Compound  Theory  Remark  Harmonic c_V at 100 K [J/g·K]  Harmonic c_V at 150 K [J/g·K]  Harmonic c_V at 200 K [J/g·K]  Harmonic c_V at 250 K [J/g·K]  Harmonic c_V at 300 K [J/g·K]  Harmonic c_V at 400 K [J/g·K]
amorphous 26.7Ta2O5-26La2O3-47.3HfO2 (mol%)  r2SCAN+rVV10  a learned potential made the glass  0.134  0.192  0.236  0.269  0.293  0.323
amorphous C (3.464 g/cc)  r2SCAN+rVV10  a learned potential made the glass; the glass is under strong stress  0.0288  0.105  0.230  0.388  0.558  0.884